Calculated properties

Ga2PdYb (space group Cmcm, orthorhombic) was studied in r²SCAN, where its resistivity–mean free path product along the worst axis equals 11.7 ×10⁻¹⁶ Ω m².